Simulation summary

2H-tantalum(IV) telluride was studied in HSE06+D3(BJ), where its density of states within about 0.2 eV of the Fermi level equals 0.739 states/eV per atom and its energy relative to the octahedral (1T) structure equals -13.09 meV/atom.
SnSiO3 (Cmcm) was studied in rev-vdW-DF2, where its volume equals 11 Å³/atom.
Within DFT-r2SCAN, tetragonal Ti<sub>4</sub>ZnGa<sub>5</sub> (#83) is found to have a volume of 15 Å³/atom.
Within DFT-r2SCAN, the (100) facet of tetragonal W<sub>3</sub>Si<sub>4</sub> (#139) (thickness t = 4.8 Å) is found to have a surface energy of 2.9 J/m2.
Within r²SCAN on a learned potential's paths, O diffusion via vacancies in cubic barium titanium oxide (#221) (ion charge: -2, path: the easiest) is found to have a migration barrier of 0.65 eV.
monoclinic C<sub>6</sub>H<sub>3</sub>Li<sub>2</sub>N<sub>3</sub>O<sub>7</sub> (#4) was studied in r²SCAN+rVV10, where its highest phonon frequency equals 3197 cm-1, its mean phonon frequency equals 800 cm-1, its Debye temperature of the mean phonon frequency equals 1535 K, its widest phonon gap equals 1395 cm-1, its zero point energy equals 148.8 meV/atom and its isochoric specific heat at 298 K equals 1.05 J/(g K).
P6/mmm SrAg5(10-10) on I-4 ZnGa2Se4(100) was studied in r²SCAN+rVV10 (remark: this method failed a lab check: work of separation), where its work of separation equals 1.21 J/m².
TlSrMnCl5 (C2/c) was studied in r²SCAN+U+rVV10, where its sizes of spin moments (with spin-orbit coupling, Mn) equals 4.35 μB.
Within DFT-PBEsol, trigonal BaTiP<sub>2</sub>O<sub>8</sub> (#164) is found to have a formation energy of -2.8 eV/atom.
trigonal TiVI<sub>6</sub> (#162) was studied in rVV10 (remark: not the ground state), where its net magnetic moment equals 0.3 μB/atom.
The (100) surface of Rb2PdSSe (Cmc21) (3.7 Å film) was studied in DFT-PBEsol, where its surface electron affinity equals 2.3 eV.
Within DFT-HSE06, InGa5As6 (P31m) is found to have a calculated smallest direct gap of 1.085 eV.
rhombohedral Ba<sub>2</sub>Pd<sub>6</sub>AgB (#166) was studied in DFT-r2SCAN, where its absorption of a small sphere in water (400 to 700 nm) equals 20 μm²/μm³ and its absorption of a small sphere in water (700 to 1350 nm) equals 5.6 μm²/μm³.
Within DFT-r2SCAN, orthorhombic La<sub>3</sub>GeS<sub>2</sub> (#71) is found to have a lattice constant a of 4.293 Å, a lattice constant b of 6.020 Å, a lattice constant c of 12.77 Å, a density of 5.570 g/cm³, a mean distance to the nearest neighbour of 3.010 Å and a shortest distance between two atoms of 3.010 Å.
Within DFT-r2SCAN, interstitial B in Ni4GaGe (Pmc21) is found to have a binding energy of one added B atom of -1.23 eV, a volume that one added B atom takes up of 9.4 Å³ and a change of the cell's net moment with one B atom added of 0.00 μB.
I-42d ZnSnP2(110) on F-43m AlAs(110) was studied in r²SCAN+rVV10 with dielectric-dependent hybrid r²SCAN band edges (remark: not checked against measurements), where its valence offset (film less substrate) equals 0.31 eV and its conduction offset (film less substrate) equals -0.14 eV.
Within DFT-r2SCAN, alpha-La<sub>3</sub>Al<sub>11</sub> is found to have an electrons per atom (filled shells, La 5d) of 2.5, a band centre from the Fermi level (filled shells, La 5d) of -2.40 eV, an electrons per atom (filled shells, La 4f) of 0.2, a band centre from the Fermi level (filled shells, La 4f) of -1.58 eV, an electrons per atom (filled shells, Al 3p) of 2.0 and a band centre from the Fermi level (filled shells, Al 3p) of -3.30 eV.
trigonal MgNpRuO<sub>6</sub> (#163) was studied in DFT-r2SCAN, where its largest atomic moment equals 1.97 μB and its magnetisation equals 0.55 T.
Within r²SCAN+rVV10, trigonal Mg<sub>5</sub>P<sub>2</sub>Te<sub>2</sub> (#164) is found to have a volume of 22 Å³/atom.
Within DFT-r2SCAN, hexagonal Sc<sub>6</sub>Sb<sub>2</sub>P (#189) is found to have a reflectance (450 nm) of 38 %, a reflectance (550 nm) of 40 %, a reflectance (633 nm) of 49 % and a reflectance (650 nm) of 49 %.
trigonal Au<sub>9</sub>CdIn<sub>2</sub> (#164) was studied in DFT-PBEsol, where its density of states within about 0.4 eV of the Fermi level equals 0.314 states/eV per atom.
Fe6Ge2P (P-62m) was studied in DFT-r2SCAN, where its unscreened plasma energy of free electrons equals 3.66 eV, its least unscreened plasma energy over polarisations equals 3.45 eV, its lowest plasmon equals 21.11 eV, its plasmonic quality −ε1/ε2 at 633 nm equals 0.10, its sunlight absorbed by an opaque piece equals 41 % and its daylight through a 10 nm film equals 21 %.
Within HSE06+D3, orthorhombic HfSnO<sub>4</sub> (#65) is found to have a calculated band gap of 4.3 eV.
Within DFT-r2SCAN, the (001) surface of PbDy2Te4 (P2/m) (remark: may be polar) is found to have a surface energy of 0.6 J/m2.
Within r²SCAN with spin–orbit coupling, orthorhombic SrSnS<sub>3</sub> (#62) (remark: The undoped crystal's own electrons and holes change the coefficient by 10 μV/K or more up to 10¹⁸ per cm³ at 900 K, and the second set's often at heavier doping and lower temperature too. Those values hang on the gap, and on giving electrons and holes the same relaxation time. r2SCAN usually makes a gap too narrow. HSE06 gives these bands a gap of 1.61 eV) is found to have a undoped Seebeck coefficient (600 K) of -201 μV/K and a undoped Seebeck coefficient (900 K) of -152 μV/K.
monoclinic Sr<sub>2</sub>SiSe<sub>2</sub>S<sub>2</sub> (#11) was studied in r²SCAN+rVV10, where its vibrational free energy (50 K) equals 35 meV/atom, its vibrational free energy (100 K) equals 30 meV/atom, its vibrational free energy (200 K) equals 9 meV/atom, its vibrational free energy (298 K) equals -22 meV/atom, its vibrational free energy (600 K) equals -160 meV/atom and its vibrational free energy (1000 K) equals -400 meV/atom.
MoCu2Al (P4/mmm) was studied in LAK, where its calculated band gap equals 0.0 eV.
Within r²SCAN with HSE06 band edges, crystalline HfNbC<sub>2</sub>/a-HfO<sub>2</sub>, with 7 interfacial O atoms per nm² (remark: a learned potential made the glass; doubtful) is found to have a hole barrier of 3.938 eV.
Within DFT-r2SCAN, a Cr dopant on a Ru site in trigonal LaRuSbO<sub>6</sub> (#149) (1 of 6 replaced) is found to have a calculated gap between filled and empty levels of 0.000 eV.
Within DFT-PBEsol, the (10-10) facet of rhombohedral PtAl<sub>4</sub>Si (#166) (thickness t = 3.7 Å) is found to have a calculated band gap of 0.0 eV.
tetragonal LiTb<sub>2</sub>CuO<sub>2</sub>Se<sub>2</sub> (#115) was studied in r²SCAN shifted to the HSE06 gap, where its refractive index at long wavelengths equals 2.43, its electronic permittivity equals 5.90, its refractive index at 589 nm equals 2.56, its birefringence at long wavelengths equals 0.095, its birefringence at 589 nm equals 0.128 and its Abbe number equals 14.
LaMo2Ge2C (P4/mmm) was studied in DFT-r2SCAN, where its wavelength (dip in reflectance) equals 480 nm and its reflectance (dip in reflectance) equals 41 %.